DFT results

With HSE06, we obtain for TiVMo2N2 [Imm2] a unit cell volume of 134.5 Å³, a number of formula units Z of 2 and a volume per atom of 11.21 Å³. With HSE06, we obtain for the Ti-Ni-Pd compound Ti₄NiPd [P4/mmm] a unit cell volume (6 atoms) of 90.76 Å³ and a volume per atom of 15.13 Å³. Calculations on SnSi4C3Ge2 [Cm] with HSE12 yield a unit cell volume of 297.1 Å³ and a number of atoms in the cell of 20. With OFR2, we obtain for Sr2CdAl7 [P-4m2] a unit cell volume (10 atoms) of 222.3 Å³.